Task: estimate the DFT (r2SCAN) result for the La-Pd-Zn compound LaPd2Zn4 in P42/mnm, tetragonal.
Answer: reflectivity for light of wavelength 450 nm 53 %, reflectivity for light of wavelength 550 nm 56 %, reflectivity for light of wavelength 633 nm 59 % and reflectivity for light of wavelength 650 nm 59 %

Q: What does DFT (r2SCAN) give for the Ca-Ag-Al compound CaAg2Al2 in I4/mmm, tetragonal?
A: The reflectivity for light of wavelength 450 nm is 55 %, the reflectivity for light of wavelength 550 nm is 69 %, the reflectivity for light of wavelength 633 nm is 67 % and the reflectivity for light of wavelength 650 nm is 65 %.

Q: What does DFT (r2SCAN) give for the Ce-Zn compound CeZn in Pm-3m, cubic?
A: The reflectivity for light of wavelength 450 nm is 54 %, the reflectivity for light of wavelength 550 nm is 63 %, the reflectivity for light of wavelength 633 nm is 58 % and the reflectivity for light of wavelength 650 nm is 57 %.

Q: What does DFT (r2SCAN) give for the Ta-Ni-Zn compound TaNi4Zn5 in P4/mmm, tetragonal?
A: The reflectivity for light of wavelength 450 nm is 41 %, the reflectivity for light of wavelength 550 nm is 56 %, the reflectivity for light of wavelength 633 nm is 61 % and the reflectivity for light of wavelength 650 nm is 62 %.

Task: estimate the DFT (r2SCAN) result for the Hf-Cu-Zn compound HfCu6Zn6 in Immm, orthorhombic.
Answer: reflectivity for light of wavelength 450 nm 53 %, reflectivity for light of wavelength 550 nm 69 %, reflectivity for light of wavelength 633 nm 73 % and reflectivity for light of wavelength 650 nm 73 %

Task: estimate the DFT (r2SCAN) result for lanthanum iridium gold antimonide (La2Ir4AuSb3) in P-4m2, tetragonal.
Answer: reflectivity for light of wavelength 450 nm 48 %, reflectivity for light of wavelength 550 nm 47 %, reflectivity for light of wavelength 633 nm 46 % and reflectivity for light of wavelength 650 nm 46 %

Q: What does DFT (r2SCAN) give for the Nb-W-Mo compound Nb5WMo6 in Immm, orthorhombic?
A: The reflectivity for light of wavelength 450 nm is 58 %, the reflectivity for light of wavelength 550 nm is 53 %, the reflectivity for light of wavelength 633 nm is 57 % and the reflectivity for light of wavelength 650 nm is 59 %.

Q: What does DFT (r2SCAN) give for the Sr-Pt-Ga compound SrPtGa3 in I4mm, tetragonal?
A: The reflectivity for light of wavelength 450 nm is 61 %, the reflectivity for light of wavelength 550 nm is 71 %, the reflectivity for light of wavelength 633 nm is 73 % and the reflectivity for light of wavelength 650 nm is 73 %.

Q: What does DFT (r2SCAN) give for lanthanum yttrium aluminum carbide (LaY2AlC) in P4/mmm, tetragonal?
A: The reflectivity for light of wavelength 450 nm is 55 %, the reflectivity for light of wavelength 550 nm is 50 %, the reflectivity for light of wavelength 633 nm is 48 % and the reflectivity for light of wavelength 650 nm is 48 %.

Task: estimate the DFT (r2SCAN) result for the Zr-Ti-Ir-In compound ZrTi2Ir2In3 in Amm2, orthorhombic.
Answer: reflectivity for light of wavelength 450 nm 53 %, reflectivity for light of wavelength 550 nm 54 %, reflectivity for light of wavelength 633 nm 59 % and reflectivity for light of wavelength 650 nm 60 %

Q: What does DFT (r2SCAN) give for Pd4Pt4Sn in I4/mmm?
A: The reflectivity for light of wavelength 450 nm is 62 %, the reflectivity for light of wavelength 550 nm is 66 %, the reflectivity for light of wavelength 633 nm is 69 % and the reflectivity for light of wavelength 650 nm is 69 %.

Task: estimate the DFT (r2SCAN) result for the Zr-Re compound Zr5Re24 in I-43m, cubic.
Answer: reflectivity for light of wavelength 450 nm 58 %, reflectivity for light of wavelength 550 nm 61 %, reflectivity for light of wavelength 633 nm 61 % and reflectivity for light of wavelength 650 nm 61 %

Q: What does DFT (r2SCAN) give for the La-Ni-Pd-Ga compound LaNiPdGa in R3m, rhombohedral?
A: The reflectivity for light of wavelength 450 nm is 52 %, the reflectivity for light of wavelength 550 nm is 57 %, the reflectivity for light of wavelength 633 nm is 55 % and the reflectivity for light of wavelength 650 nm is 54 %.

Q: What does DFT (r2SCAN) give for the V-W-Mo compound VWMo2 in P4/mmm, tetragonal?
A: The reflectivity for light of wavelength 450 nm is 56 %, the reflectivity for light of wavelength 550 nm is 57 %, the reflectivity for light of wavelength 633 nm is 60 % and the reflectivity for light of wavelength 650 nm is 61 %.

Task: estimate the DFT (r2SCAN) result for Ti3Ir2In3 in P-62m.
Answer: reflectivity for light of wavelength 450 nm 50 %, reflectivity for light of wavelength 550 nm 54 %, reflectivity for light of wavelength 633 nm 58 % and reflectivity for light of wavelength 650 nm 59 %

Q: What does DFT (r2SCAN) give for Mg2Rh4Ga3 in C2/m?
A: The reflectivity for light of wavelength 450 nm is 48 %, the reflectivity for light of wavelength 550 nm is 52 %, the reflectivity for light of wavelength 633 nm is 51 % and the reflectivity for light of wavelength 650 nm is 51 %.